DFT results

## AlNb4Se4Te4 (F-43m)
r2SCAN+rVV10 results
magnetisation: 0.035 T

## Zr-Pd-Zn compound Zr4PdZn (P4/mmm)
PET-OMat-S (machine-learned potential) results
bulk modulus: 102 GPa